1. Ni-alloyed Pd3Sn (Ni site fraction 5/15 on the Pd sublattice): r²SCAN (remark: it fails the test of stability) volume change on formation from the elements -12.0 %, formation energy (E_form) -0.374 eV/atom, formation energy relative to competing phases 0.060 eV/atom
2. orthorhombic AcZn2AlSi (space group Imm2): r²SCAN E above hull 4 meV atom⁻¹, atomisation energy per atom 3.39 eV atom⁻¹, N(EF) 0.24 per eV per atom, band value of the electronic specific heat coefficient 2.80 mJ/(mol K²), density ρ 6.77 g cm⁻³, ΔEf with SOC -0.439 eV atom⁻¹
3. monoclinic Ag2Au8In3 (space group C2/m): r²SCAN E above hull 74 meV atom⁻¹, atomisation energy per atom 3.19 eV atom⁻¹, N(EF) 0.33 per eV per atom, band value of the electronic specific heat coefficient 10.1 mJ/(mol K²), density ρ 14.24 g cm⁻³, ΔEf with SOC -0.084 eV atom⁻¹
4. orthorhombic Y2In2AlSn3 (space group Pmmm): r²SCAN E above hull 62 meV atom⁻¹, atomisation energy per atom 3.73 eV atom⁻¹, N(EF) 0.42 per eV per atom, band value of the electronic specific heat coefficient 7.92 mJ/(mol K²), density ρ 6.73 g cm⁻³, ΔEf with SOC -0.434 eV atom⁻¹
5. tetragonal Ag6Pb3ZnFe2S12 (space group I-4): r2SCAN, harmonic r2SCAN ratio of the top to the bottom of the first phonon gap (1 if gapless) 1.14, phonon zero-point energy computed with the r2SCAN functional 29.5 meV atom⁻¹, vibrational entropy S_vib at 298 K (r2SCAN) 946 J/(mol K)
6. hexagonal Y2Fe3Si (space group P63/mmc): PBEsol+DMFT Sommerfeld parameter γ 121.68 mJ/(mol K²)
7. tetragonal YRhPt2 (space group P4/mmm): r²SCAN E above hull 29 meV atom⁻¹, atomisation energy per atom 6.12 eV atom⁻¹, N(EF) 0.94 per eV per atom, band value of the electronic specific heat coefficient 8.88 mJ/(mol K²), density ρ 14.36 g cm⁻³, ΔEf with SOC -0.860 eV atom⁻¹
8. MgMnGe2O6 (space group C2/c): r2SCAN+U heat capacity at constant volume (50 K) 20 J/(mol K), heat capacity at constant volume (100 K) 70 J/(mol K), heat capacity at constant volume (200 K) 143 J/(mol K), heat capacity at constant volume (298 K) 183 J/(mol K), heat capacity at constant volume (600 K) 228 J/(mol K), heat capacity at constant volume (1000 K) 241 J/(mol K)